Calculated properties

orthorhombic Sr$_{2}$HgAsSb in Cmc2$_{1}$
functional: DFT-HSE06
unit-cell volume (20 atoms): 625.9 Å³

trigonal MoSSe in P$\bar{3}$m1
functional: GFN1-xTB (tight binding)
remark: doubtful: it relaxed to a cell whose proportions differ from the given one's by over 8%
unit-cell volume (Z = 2): 114.8 Å³

rhombohedral In$_{3}$AlP$_{3}$As in R3m
functional: DFT-PBEsol
unit-cell volume (hexagonal axes): 593.5 Å³
number of atoms in the cell: 24
volume per atom: 24.73 Å³

orthorhombic SrYCuS$_{3}$ in Cmcm
functional: DFT-PBEsol
unit-cell volume: 502.7 Å³
number of atoms in the cell: 24

hexagonal La$_{6}$Pt$_{4}$CuAuIn$_{6}$ in P$\bar{6}$2m
functional: DFT-PBEsol
unit-cell volume: 418.7 Å³
number of atoms in the cell: 18
volume per atom: 23.26 Å³

tetragonal Sc$_{4}$N$_{3}$ in I4/mmm
functional: DFT-r2SCAN
unit-cell volume (14 atoms): 183.7 Å³

Nb2Cr3Mo4 in P-3m1
functional: DFT-r2SCAN
unit-cell volume: 132.5 Å³
number of atoms in the cell: 9

demicheleite-(I) (BiSI) in Pnma
functional: revPBE
remark: it relaxed far from the starting structure
unit-cell volume: 631.3 Å³
number of formula units Z: 4
volume per atom: 52.61 Å³

tetragonal CsNaTiO$_{3}$ in I4mm
functional: DFT-r2SCAN
unit-cell volume (12 atoms): 181.7 Å³

orthorhombic HfNb$_{2}$TiO$_{8}$ in Cmm2
functional: DFT-PBEsol
unit-cell volume: 277.8 Å³
number of formula units Z: 2

Cr3Si11O16Se9 in R-3m
functional: r²SCAN+rVV10
unit-cell volume (hexagonal axes, 234 atoms): 4118 Å³

Ca4Mg3PbGe4 in P-43m
functional: DFT-r2SCAN
unit-cell volume: 321.6 Å³
number of atoms in the cell: 12

Ca2YAu3 in Cmmm
functional: DFT-r2SCAN
unit-cell volume (12 atoms): 279.5 Å³
volume per atom: 23.29 Å³

Sr2AlSbO6 in Fm-3m
functional: DFT-r2SCAN
unit-cell volume (40 atoms): 469.2 Å³

tetragonal In$_{4}$PAsSb$_{2}$ in I$\bar{4}$2m
functional: DFT-r2SCAN
unit-cell volume: 990.7 Å³
number of formula units Z: 4

monoclinic GaAl$_{5}$Sb$_{5}$As in Cm
functional: rVV10
unit-cell volume (Z = 2): 703.8 Å³